Calculated properties

[vdW-DF2] Y3NiZn2Al3 [P-62m, hexagonal]: unit-cell volume (Z = 1) = 185.9 Å³
[HSE12] ThCr2Si2-type SrCo2Si2: cell volume (Z = 2) = 162.2 Å³, volume per atom = 16.22 Å³
[N12] ZnAc2O4 [I4/mmm, tetragonal]: unit-cell volume (14 atoms) = 204.1 Å³
[DFT-r2SCAN] ZrIn2Al [I4/mmm, tetragonal]: unit cell volume = 165.1 Å³, number of atoms in the cell = 8